Calculated properties

Task: estimate the r2SCAN+rVV10 result for In₂TeCl₆ in Fm-3m, No. 225.
Answer: net magnetic moment 0.00 μB per formula unit

Task: estimate the r2SCAN+rVV10 result for KSbTe in Cmme, No. 67.
Answer: magnetic moment 0.00 μB/formula unit

Q: What does DFT (r2SCAN) give for Zn7In11Sn7P25 in P1?
A: The magnetic moment is 0.00 μB/formula unit.

Q: What does PBE+D3(BJ) give for VW₂NbS₈ in P3m1, No. 156 (remark: another spin order may be lower)?
A: The magnetic moment is 0.94 μB per formula unit.

Q: What does DFT (r2SCAN) give for CoTeO₂F₂ in C2/c, No. 15?
A: The total magnetic moment is 0.00 μB/formula unit.

Task: estimate the r2SCAN+rVV10 result for Pb₂InBr₄Cl in I4/mcm, No. 140.
Answer: magnetic moment 0.00 μB/formula unit

Q: What does DFT-PBEsol give for Mg₂MnCoNi₄N₂ in I4/mmm, No. 139 (remark: not the ground state)?
A: The net moment is 3.85 μB/formula unit.

Task: estimate the r2SCAN+rVV10 result for Ba₂CaH₆ in Cmce, No. 64.
Answer: net magnetic moment 0.00 μB/formula unit

Q: What does DFT-PBEsol give for Mn₂FeCoNi₈ in Fmmm, No. 69 (remark: not the ground state)?
A: The total spin moment per formula unit is 11.59 μB.

Task: estimate the r2SCAN+rVV10 result for calcite-type sodium nitrate.
Answer: total magnetic moment 0.00 μB per formula unit

Task: estimate the PBE+U result for brownmillerite Sr₂Co₂O₅ in Ima2, No. 46.
Answer: total magnetic moment 1.4 μB per formula unit

Q: What does DFT (r2SCAN) give for ZnReN3 in R3c?
A: The total magnetic moment is 0.00 μB/formula unit.

Task: estimate the DFT-PBE result for Gd₃AuO₆ in P-1, No. 2.
Answer: magnetic moment per formula unit 0.00 μB

Task: estimate the DFT (LDA) result for Na₂MnH₆ in Fm-3m, No. 225 (remark: another spin order may be lower).
Answer: magnetic moment 3.00 μB per formula unit

Q: What does r2SCAN+U give for CaW₃O₉ in P2₁/m, No. 11?
A: The total spin moment is 2.00 μB/formula unit.

Task: estimate the DFT-PBE result for LuMnFe11 in Imm2 (remark: another spin order may be lower).
Answer: total spin moment 19.64 μB per formula unit